First-principles data

Task: estimate the GW (G0W0 from r²SCAN) result for TaI3F6 in P1 (start: r²SCAN).
Answer: calculated band gap 3.69 eV

Task: estimate the HSE06 result for B2NP in P3m1.
Answer: calculated band gap 1.20 eV

Q: What does r2SCAN give for HoCoPd6 in Fm-3m (remark: 4f levels left out)?
A: The calculated band gap is 0.00 eV.

Task: estimate the HSE06 result for HfVF6 in Fm-3m.
Answer: calculated band gap 4.00 eV